First-principles data

Crystal; Space group; Functional; Remark; Maximum imaginary frequency in the phonon spectrum (given as negative) [cm^-1]; Largest phonon frequency in the Brillouin zone [cm^-1]; Maximum longitudinal phonon frequency at the Gamma point [cm^-1]
LaBiF₆; No. 38; r2SCAN; has imaginary modes; -27; 465; 460
Sr4N2Te; Cmcm; r2SCAN+rVV10; has imaginary modes; -45; 444; 444